B4N2AsP in P1 | PBEsol | conventional cell volume 80.99 Å³ | number of formula units Z 1 | volume per atom 10.12 Å³
Sc6MgCdC2 in Fm-3m | MACE-MPA-0 (machine-learned potential) | unit cell volume 761.0 Å³ | number of formula units Z 4 | volume per atom 19.03 Å³
ZrSnGe4Si2O16 in Cm | PBEsol | conventional cell volume (48 atoms) 468.7 Å³
In4GaP4As in I-4m2 | PBEsol | unit cell volume 495.9 Å³ | number of formula units Z 2
TiO2 in Pnma | GFN1-xTB (tight binding) (remark: doubtful: it relaxed to a cell whose proportions differ from the given one's by over 8%) | volume of the unit cell (12 atoms) 178.1 Å³
SiOS in C2221 | vdW-DF-cx | conventional cell volume (12 atoms) 207.0 Å³
CaAg in Cmcm | r2SCAN | volume of the unit cell (Z = 4) 214.6 Å³ | volume per atom 26.82 Å³
SrOF in C2/m | SevenNet-0 (machine-learned potential) | cell volume (Z = 4) 193.8 Å³
MnP-type RhGe | PBE | cell volume 124.0 Å³ | number of formula units Z 4
HfSSe in P2/m | r²SCAN+D3(BJ) | unit cell volume 143.2 Å³ | number of formula units Z 2
Mo6AlSi in Pm-3 | PBE | unit cell volume 120.1 Å³ | number of atoms in the cell 8 | volume per atom 15.01 Å³
Al2S3 in R-3m | HSE06+D3 | unit cell volume (hexagonal axes, Z = 3) 262.3 Å³